DFT results

K2CoH7 (potassium cobalt hydride) [P42nm] by r2SCAN meta-GGA → unit cell volume (Z = 2) 256.0 Å³, volume per atom 12.80 Å³
ScSnB2 [P3m1] by r2SCAN meta-GGA → unit cell volume 228.6 Å³, number of atoms in the cell 16, volume per atom 14.29 Å³
CuCr2O4(SO4)2 [P-1] by r2SCAN meta-GGA → unit cell volume 437.2 Å³, number of atoms in the cell 34
LaRhSiO [P4/nmm] by r2SCAN meta-GGA → unit cell volume 145.0 Å³, number of atoms in the cell 8
Cs2Pb2Br3Cl3 [Cm] by r2SCAN meta-GGA → unit cell volume (20 atoms) 730.8 Å³
CaBaZr2O6 (calcium barium zirconium oxide) [Amm2] by r2SCAN meta-GGA → unit cell volume 286.2 Å³, number of atoms in the cell 20, volume per atom 14.31 Å³
In5GaP5As [Pmm2] by GFN1-xTB (tight binding) → unit cell volume 310.7 Å³, number of atoms in the cell 12, volume per atom 25.89 Å³
Pt-Cd compound Pt5Cd [C2/m] by MACE-MPA-0 (machine-learned potential) → unit cell volume 193.8 Å³, number of atoms in the cell 12, volume per atom 16.15 Å³
Li2BaMg2Si2 (lithium barium magnesium silicide) [R-3m] by SOGGA → unit cell volume (hexagonal axes) 456.4 Å³, number of atoms in the cell 21
simple cubic tin by r2SCAN meta-GGA → unit cell volume 28.52 Å³, number of atoms in the cell 1
Ni-Cu compound Ni3Cu [I4/mmm] by GGA-PBE → unit cell volume (Z = 2) 89.00 Å³
Hf-Sn compound Hf5Sn3 [P63/mcm] by rev-vdW-DF2 → unit cell volume (Z = 2) 346.2 Å³
carbon nitride imide (HC2N3) by r2SCAN meta-GGA → unit cell volume 138.2 Å³, number of formula units Z 4
SnLaCuAsP [Cm] by GGA-PBEsol → unit cell volume 680.1 Å³, number of atoms in the cell 30
Rh-Zn-Al-Ga compound Rh6Zn3Al2Ga [Cmmm] by PET-OMat-S (machine-learned potential) → unit cell volume (24 atoms) 328.9 Å³
ScP2 [P6/mmm] by r2SCAN meta-GGA → unit cell volume 49.98 Å³, number of atoms in the cell 3
Sc-Cd-Sn compound ScCdSn [Cmcm] by optPBE-vdW → unit cell volume 276.5 Å³, number of formula units Z 4
Cu-Ta-Al compound Cu2TaAl [Cm] by r2SCAN meta-GGA → unit cell volume 883.8 Å³, number of formula units Z 16, volume per atom 13.81 Å³
Ta-Pt compound TaPt [Pmma] by r2SCAN+rVV10 → unit cell volume (Z = 2) 64.12 Å³, volume per atom 16.03 Å³
NbSi (niobium silicide) [Pm-3m] by GGA-PBEsol → unit cell volume (Z = 1) 30.59 Å³
Rh-Sn-Bi compound Rh6Sn5Bi [P31m] by r2SCAN meta-GGA → unit cell volume 235.3 Å³, number of atoms in the cell 12
Cr2BC [Cmcm] by r2SCAN meta-GGA → unit cell volume (Z = 4) 137.0 Å³
Ba2In2O5 [Ima2] by r2SCAN meta-GGA → unit cell volume (36 atoms) 613.4 Å³, volume per atom 17.04 Å³
LiNbO3-type PbZnO3 by r2SCAN+rVV10 → unit cell volume (hexagonal axes) 362.4 Å³, number of atoms in the cell 30
Pb2CdSnS4 (lead cadmium tin sulfide) [R-3m] by GGA-PBEsol → unit cell volume (hexagonal axes, Z = 3) 566.6 Å³
H8Co3P2O12 [P21/c] by r2SCAN meta-GGA → unit cell volume 430.3 Å³, number of atoms in the cell 50, volume per atom 8.606 Å³
Ba4Au2Sc2HfO8 [I4/mmm] by r2SCAN meta-GGA → unit cell volume (34 atoms) 596.0 Å³
InAl2PN2 [P3m1] by PET-MAD-S 1.6 (machine-learned potential) → unit cell volume (Z = 1) 90.06 Å³, volume per atom 15.01 Å³
LaCoO3 (lanthanum cobaltite) [C2/c] by HSE06 hybrid DFT → unit cell volume (20 atoms) 226.4 Å³
Y-Ir-Ag-In compound Y3Ir2AgIn3 [P-62m] by revTPSS → unit cell volume 191.5 Å³, number of formula units Z 1, volume per atom 21.28 Å³
Sc4CN3 [Pm-3m] by DFT-LDA → unit cell volume 89.39 Å³, number of formula units Z 1
GeSn6C [P3m1] by PET-MAD-S 1.6 (machine-learned potential) → unit cell volume (Z = 1) 230.0 Å³, volume per atom 28.75 Å³